First-principles data

With r2SCAN, we obtain for Sc2HfRh3Si3 in Amm2 a distance to the convex hull of 29 meV atom⁻¹, a cohesive energy of the solid of 6.10 eV atom⁻¹, an electronic density of states at the Fermi level N(EF) of 0.47 per eV per atom, a bare electronic specific heat coefficient γ of 9.99 mJ/(mol K²), a ρ of 7.79 g cm⁻³ and a formation energy with SOC of -1.126 eV atom⁻¹.